{"formula": "Sr3Al8 intermetallic", "sg": "Immm, No. 71", "xc": "r2SCAN meta-GGA", "ħω_p (intraband, unscreened) [eV]": 3.69, "lowest principal unscreened plasma frequency [eV]": 1.65, "lowest volume plasmon energy Ep [eV]": 12.42, "solar absorptance αs (opaque) [%]": 43, "light transmittance τv of a 10 nm layer [%]": 19, "bandwidth of hyperbolic dispersion [eV]": 0.14}
{"formula": "LaAg6F12", "sg": "R-3", "xc": "HSE06 hybrid DFT", "maximum absolute site-projected moment within Ag spheres [Bohr magnetons]": 0.33, "maximum absolute site-projected moment within F spheres [Bohr magnetons]": 0.13}
{"formula": "(021) BeGeAsP surface", "sg": "Cc, No. 9", "xc": "r2SCAN+rVV10", "remark": "may be polar", "surface energy γ [J m-2]": 1.29}
{"formula": "BeCuSn2As4 (beryllium copper tin arsenide)", "sg": "I-4, No. 82", "xc": "PET-MAD-S 1.6 (machine-learned potential)", "formation energy from the elements [eV per atom]": -0.12}